First-principles data

compound  symmetry  theory  remark  result
PdCoMn2  P4/mmm  PET-OMat-S (machine-learned potential)  -  volume of the conventional unit cell (4 atoms) 53.89 Å³
Pd4Au3  I4/mmm  HSE  -  volume of the conventional unit cell (14 atoms) 226.2 Å³
Al5SeP4  R-3m  r²SCAN  -  volume of the conventional unit cell (hexagonal axes, Z = 3) 503.4 Å³
CoNiGeSi  Pmm2  SevenNet-0 (machine-learned potential)  -  volume of the conventional unit cell 48.91 Å³; number of formula units Z 1; volume per atom 12.23 Å³
W3V7Si6  P-62m  LDA  -  volume of the conventional unit cell (16 atoms) 205.8 Å³
Sn2Sb2Te5  R3m  r2SCAN+rVV10  -  volume of the conventional unit cell (hexagonal axes, 27 atoms) 894.2 Å³; volume per atom 33.12 Å³
Ti2VPt  Ama2  HSE  -  volume of the conventional unit cell 238.8 Å³; number of formula units Z 4
AlBN2  P-4m2  PET-OMat-S (machine-learned potential)  -  volume of the conventional unit cell 65.10 Å³; number of formula units Z 2
rock-salt TiN  Fm-3m  r²SCAN  -  volume of the conventional unit cell (8 atoms) 76.23 Å³
AuYSi  P63mc  LDA  doubtful: it relaxed to a cell whose proportions differ from the given one's by over 8%  volume of the conventional unit cell 115.7 Å³; number of atoms in the cell 6
WN  Pm-3m  r²SCAN  -  volume of the conventional unit cell (6 atoms) 68.95 Å³
LiNiO2  I-4m2  r2SCAN+U  -  volume of the conventional unit cell 533.1 Å³; number of atoms in the cell 64
Al3B3N4P2  Cm  vdW-DF-C09  -  volume of the conventional unit cell (24 atoms) 286.3 Å³
Cd5HgSe2Te4  P3m1  r²SCAN  -  volume of the conventional unit cell 397.3 Å³; number of atoms in the cell 12
Hg2MgCd5Te8  Pm  PET-OMat-S (machine-learned potential)  -  volume of the conventional unit cell 580.2 Å³; number of formula units Z 1; volume per atom 36.26 Å³
ZnMg2SSe2  P3m1  r2SCAN+rVV10+SOC  -  volume of the conventional unit cell (Z = 2) 284.0 Å³